Calculated properties

Al$_2$AsGa$_4$P$_5$ (P1)
functional: DFT-PBEsol
onset energy of strong light absorption (abs. coeff. 10/μm): 2.612 eV
power reflection coefficient at 589 nm: 34.55 %
RI at 589 nm: 3.850
k at 589 nm: 0.081
RI at 193 nm: 1.164
k at 193 nm: 2.770

C6H11ClNO2Rh (P-1)
functional: r2SCAN+rVV10
linear pressure coefficient of E$_g$: -98.1 meV/GPa
calculated bandgap volume deformation potential α$_V$: 0.98 eV
calculated direct band gap deformation potential ∂E$_g$,dir/∂ln V: 0.93 eV
bulk modulus B: 10.0 GPa

FeRh$_4$Ti$_5$ (P4/mmm)
functional: DFT-r2SCAN
avg. spin mag. moment per Fe integration sphere: 1.72 μ_B

Sc4NiPt3Cu4Sn4 (P-43m)
functional: DFT-r2SCAN
power reflection coefficient at 589 nm: 58.16 %
k at 589 nm: 3.492
RI at 193 nm: 1.512
k at 193 nm: 2.389

LuSTe$_3$Tl$_2$Y (Pm), in the LaYTl$_2$Te$_3$S lattice
functional: TPSS
calculated minimum direct band gap: 1.319 eV

F$_{12}$Rb$_6$Rh (P$\bar{1}$)
functional: r2SCAN shifted to the HSE06 gap
refractive index n (λ → ∞): 1.54
clamped-ion dielectric permittivity ε(∞): 2.37
RI at 589 nm: 1.60
Δn (long-wavelength limit): 0.105
direct optical absorption onset E$_{onset}$ at 1 μm⁻¹: 2.34 eV

B$_3$CoNb (Cmcm)
functional: DFT-r2SCAN
N_4d(E$_F$) of Nb in states/(eV·Nb atom): 0.44
N_3d(E$_F$) of Co in states/(eV·Co atom): 0.63
N_2p(E$_F$) of B in states/(eV·B atom): 0.071

CaCl2-type platinum dioxide
functional: r2SCANh
average volume per atom: 10.6 Å3/atom

C$_2$H$_{14}$Mn$_2$N$_2$O$_{10}$P$_2$ (P1)
functional: r2SCAN+U+rVV10
Curie temp.: 13 K
magnetic transition temperature (MFA): 36 K
θ$_{CW}$: -46 K
energy width of the spin-wave spectrum: 4.7 meV

Mn$_4$RhTa$_5$ (P4/mmm), (101)-oriented surface, 11.8 Å thick
functional: DFT-HSE06
calculated bandgap energy: 0.00 eV

AuF$_2$Rb (P6$_3$/mmc)
functional: DFT-r2SCAN
ΔE$_f$: -1.83 eV per atom

CsMoN$_3$O$_{11}$ (C2)
functional: DFT-r2SCAN
Kurtz–Perry effective second-harmonic generation coefficient d$_{KP}$: 1.08 pm/V
d$_{max}$ for E(2ω) ∥ E(ω): 1.65 pm/V
Miller δ: 0.323 pm/V

LiMgAl$_3$H$_{12}$ (lithium magnesium alanate) (P2$_1$/c)
functional: DFT-r2SCAN
Li phonon band center: 267 cm-1
Mg phonon band center: 229 cm-1
Al phonon band center: 246 cm-1
H phonon band center: 1038 cm-1

CuO$_{10}$P$_2$Ti$_2$ (P2$_1$/c)
functional: DFT-HSE06
clamped-ion dielectric permittivity ε(∞): 3.59
refractive index: 1.90
birefringence magnitude: 0.148
reflectivity below the band gap: 0.096
electronic polarizability α$_e$: 19.5 Å³ per formula unit

columbite-type zinc metavanadate, Nd-on-Zn substitution
functional: r2SCAN with HSE06 band edges
no-phonon line energy for hole trapping by the defect in charge state 0: 2.87 eV
Franck–Condon relaxation energy on hole trapping by the 0 charge state: 0.25 eV
average phonon energy ⟨ħω⟩ for hole trapping at a defect of charge 0: 84 meV
lower limit on the Huang–Rhys factor for hole capture by a center of charge 0: 2.9
classical barrier ΔE$_b$ for non-radiative hole capture in the 0 charge state: 6.96 eV
emission peak energy for radiative hole capture in charge state 0: 2.62 eV

K2Mg2Se2S (C2/m)
functional: r2SCAN+rVV10
hole effective mass along b: 0.78 mₑ
effective mass of holes at 6° to the bc-plane normal: 7.0 mₑ
m$_h$* (6° from c): 16 mₑ

ordered BaSe$_{0.25}$S$_{0.75}$ (Cmmm)
functional: r2SCAN+rVV10
maximum phonon frequency: 246 cm-1
highest long-wavelength LO phonon frequency ω$_{LO}$: 246 cm-1
mean vibrational frequency: 124 cm-1
θ$_D$ (from mean phonon frequency): 237 K
maximum phonon gap: 8 cm-1
vibrational zero-point energy: 23.0 meV/atom

B$_3$C$_2$ErGd (Amm2), 1:1 superlattice
functional: DFT-HSE06
density of states within about 0.4 eV of the Fermi energy: 0.219 states/eV per atom
spin polarisation in the vicinity of the Fermi level: 5.07 %
maximum spin magnetic moment on a single atom: 6.976 μ_B

La$_6$Rh$_3$Sn (P2$_1$/m)
functional: DFT-r2SCAN
mean La Bader volume: 26.8 Å³
mean Rh Bader volume: 33.4 Å³
mean Sn Bader volume: 42.8 Å³

Mg3Ga12Al (P4/mmm)
functional: DFT-r2SCAN
remark: metallic, and in good metals electrons carry most of the heat
B/G: 3.93
P-wave velocity V$_P$: 3.83 km/s
transverse wave speed c$_T$: 1.67 km/s
mean acoustic wave velocity: 1.88 km/s
Debye temperature: 215 K
κ$_{ph}$,min: 0.59 W/(m·K)

CuTe$_4$V$_2$ (Pm), double counting: fixed, kelvin: 600
functional: r2SCAN+DMFT at 600 K with a fixed double counting, paramagnetic
paramagnetic DMFT band gap: 0.0 eV
largest long-time local moment (z component, paramagnetic DMFT): 1.80 μ_B
largest equal-time local moment ⟨m_z²⟩^(1/2) from dynamical mean-field theory (DMFT): 2.42 μ_B

RbInS2 (C2/c)
functional: DFT-r2SCAN
ΔE$_f$: -1.18 eV per atom

H$_8$O$_8$PdSr$_2$ (P2$_1$/c)
functional: DFT-HSE06
calculated minimum direct band gap: 4.10 eV
calculated band-gap energy (incl. SOC): 4.04 eV

BiRhBr6 (C2)
functional: rVV10
electron effective mass: 1.16 mₑ